Computed values

Calculations on B1 LiH with r²SCAN yield a volume of the unit cell (Z = 4) of 64.24 Å³. With vdW-DF-C09, we obtain for SrCu2 (I41/amd) a unit cell volume of 255.9 Å³, a number of formula units Z of 4 and a volume per atom of 21.33 Å³. Calculations on tetragonal scheelite BiVO4 with r²SCAN yield a conventional cell volume of 304.8 Å³ and a number of atoms in the cell of 24. Calculations on ordered Hf0.5ZrTi0.5N (#38) with SCAN yield a cell volume V of 178.4 Å³, a number of atoms in the cell of 12 and a volume per atom of 14.87 Å³. With PBEsol, we obtain for LiMoOsAl (#216) a volume of the unit cell (16 atoms) of 217.5 Å³. Calculations on Bi2Ge3Se6 (#166) with r2SCAN+D4 yield a volume of the unit cell (hexagonal axes) of 845.8 Å³ and a number of formula units Z of 3. Calculations on CuGeSe2Br (#11) with r2SCAN+D4 yield a unit cell volume (10 atoms) of 253.5 Å³ and a volume per atom of 25.35 Å³. With r²SCAN, we obtain for IrSn2 (#225) a unit-cell volume (Z = 4) of 258.0 Å³.